Crystal & Space group & Method & Result \\
\hline
Ti$_{2}$CrN & R3m & DFT (r2SCAN) & unit-cell volume (hexagonal axes) 156.2 Å³; number of atoms in the cell 12 \\
Pa$_{3}$P$_{4}$ & I$\bar{4}$3d & DFT (r2SCAN) & unit cell volume 570.4 Å³; number of atoms in the cell 28 \\
NiAg27Al4 & Pm-3m & DFT (r2SCAN) & volume of the unit cell 536.3 Å³; number of formula units Z 1; volume per atom 16.76 Å³ \\
hexachlorobenzene (C$_{6}$Cl$_{6}$) & - & r²SCAN+D3(BJ) & unit-cell volume 452.9 Å³; number of atoms in the cell 24; volume per atom 18.87 Å³ \\
RbZr$_{6}$Cl$_{7}$ & P3 & r²SCAN+rVV10 & volume of the conventional unit cell (Z = 1) 361.9 Å³ \\
In$_{4}$Ga$_{2}$Sb$_{3}$As$_{3}$ & P$\bar{4}$m2 & PET-MAD-S 1.6 (machine-learned potential) & unit cell volume 355.1 Å³; number of atoms in the cell 12 \\
Mn$_{3}$Ni$_{4}$As$_{3}$ & I$\bar{4}$m2 & DFT (r2SCAN) & volume of the unit cell 275.6 Å³; number of atoms in the cell 20 \\
YNiTiS$_{5}$ & P3 & r²SCAN+rVV10 & volume of the unit cell (Z = 10) 1596 Å³ \\